DFT results

Within MACE-MPA-0 (machine-learned potential), KLaHfSnO6 (#216) is found to have a cell volume V of 551.5 Å³ and a number of atoms in the cell of 40. TaAsI (#187) was studied in r2SCAN+D3(BJ), where its cell volume V equals 285.3 Å³ and its number of atoms in the cell equals 12. Within r2SCAN+rVV10, CsAc2CuSe4 (#63) is found to have a cell volume V of 1028 Å³, a number of atoms in the cell of 32 and a volume per atom of 32.14 Å³. AuAg4Sn (#6) was studied in MACE-MPA-0 (machine-learned potential), where its cell volume V (6 atoms) equals 115.0 Å³. Within DFT-r2SCAN, FeGa7Al24N32 (#8) is found to have a cell volume V (Z = 2) of 1364 Å³. Within optB86b-vdW, Ta6RuCo (#200) is found to have a cell volume V (Z = 1) of 132.3 Å³. Within DFT-r2SCAN, Pt6GeSi2 (P-6) is found to have a cell volume V (9 atoms) of 133.8 Å³. Within DFT-PBEsol, Pb3Hg2ZnTe6 (P3m1) is found to have a cell volume V of 455.9 Å³ and a number of atoms in the cell of 12. dimolybdenum carbide (#58) was studied in DFT-PBEsol, where its cell volume V (Z = 2) equals 73.08 Å³. Within DFT-PBEsol, WAu3 (#47) is found to have a cell volume V of 66.17 Å³ and a number of atoms in the cell of 4. Within SevenNet-l3i5 (machine-learned potential), RbKAuP (#11) is found to have a cell volume V (Z = 2) of 247.9 Å³. Hf3Ta2TiN6 (#156) was studied in DFT-PBEsol, where its cell volume V equals 128.4 Å³, its number of formula units Z equals 1 and its volume per atom equals 10.70 Å³. Within r2SCAN+rVV10, Cs2HgSe2 (Pbam) is found to have a cell volume V (10 atoms) of 399.5 Å³ and a volume per atom of 39.95 Å³. Within DFT-r2SCAN, HfTc3B (Pm-3m) is found to have a cell volume V (Z = 1) of 72.30 Å³. BaCa2Sb2 (#139) was studied in HSEsol, where its cell volume V (Z = 2) equals 359.9 Å³. KCuHfTe2S (#63) was studied in r2SCAN+rVV10, where its cell volume V (Z = 4) equals 611.0 Å³. HfZrMo2N4 (#5) was studied in PET-OMat-S (machine-learned potential), where its cell volume V equals 348.6 Å³ and its number of formula units Z equals 4. Within DFT-r2SCAN, VCr2Ir5 (#71) is found to have a cell volume V of 219.7 Å³ and a number of atoms in the cell of 16. Within PET-MAD-S 1.6+D3(BJ) (machine-learned potential), Y6GaAlN8 (#12) is found to have a cell volume V of 416.6 Å³ and a number of formula units Z of 2. K3WN3 (#63) was studied in DFT-r2SCAN, where its cell volume V (Z = 4) equals 556.1 Å³. MgCdTe2 (#115) was studied in r2SCAN+D3(BJ), where its cell volume V equals 135.4 Å³ and its number of atoms in the cell equals 4. double perovskite strontium magnesium tungstate (#87) was studied in DFT-r2SCAN, where its cell volume V (Z = 2) equals 247.4 Å³ and its volume per atom equals 12.37 Å³. Within SevenNet-l3i5+D3(BJ) (machine-learned potential), lanthanum copper oxyselenide (#129) is found to have a cell volume V (Z = 2) of 140.1 Å³ and a volume per atom of 17.52 Å³. Within DFT-r2SCAN, InBiNi2O6 (R3) is found to have a cell volume V (hexagonal axes, Z = 3) of 323.9 Å³.